Calculated properties

A fluorine interstitial in Al3LaO6 (space group C2/c, no. 15) was studied in the study of a defect (r2SCAN, against HSE06's band edges), where its defect formation energy at mid-gap under the most favorable growth conditions equals 0.31 eV and its interstitial formation energy at mid-gap (elemental reference) equals -2.98 eV.

Within r2SCAN meta-GGA, B2LiNdO6Rb2 (space group Pbcm, no. 57) is found to have a conduction-band density-of-states effective mass of 0.51 mₑ, a CB effective density of states at 300 K of 9.1e+18 cm⁻³, an energy separation between the two lowest conduction bands of 0.48 eV, a hole eff. mass of 6.9 mₑ, a density of states effective mass of holes of 8.5 mₑ and a NV (300 K) of 6.2e+20 cm⁻³.

Within r2SCAN meta-GGA, TaNbB4 (space group Immm) is found to have an incompressibility of 307 GPa.

Within r2SCAN meta-GGA, Cu4Sn4Tb3 (space group Immm, no. 71) is found to have an imaginary part of the interband dielectric function at 0.5 eV of 32, an imaginary part of the interband dielectric function at 0.75 eV of 23, an imaginary part of the interband dielectric function at 1 eV of 18, an imaginary part of the interband dielectric function at 1.25 eV of 18, an imaginary part of the interband dielectric function at 1.5 eV of 24 and an imaginary part of the interband dielectric function at 2 eV of 16.

Within r2SCAN+U+rVV10, KFe2PdI8 (space group P-1) is found to have a convex hull distance ΔE_hull of 85 meV atom⁻¹, a mass density of 4.79 g/cm^3 and a heat of formation with spin-orbit effects included of -0.473 eV/atom.

S8V4Zr (space group P63/mmc, no. 194) was studied in r2SCAN shifted to the HSE06 gap, where its zero-frequency electronic refractive index equals 3.93, its electronic contribution to the dielectric constant equals 15.4, its real part of the complex refractive index at 589 nm equals 3.82, its static electronic birefringence equals 0.650, its Δn(589 nm) equals 0.799 and its direct optical absorption onset E_onset at 1 μm⁻¹ equals 1.08 eV.

Within r2SCAN+rVV10, InSSb (space group R-3m, no. 166) is found to have a net magnetic moment μ of 0.00 μB per atom.

AlCoFeO4 (space group P4122, no. 91) was studied in r2SCAN+U, where its Co-projected mean phonon frequency equals 217 1/cm, its Fe-projected mean phonon frequency equals 255 1/cm, its Al-projected mean phonon frequency equals 412 1/cm and its O-projected mean phonon frequency equals 480 1/cm.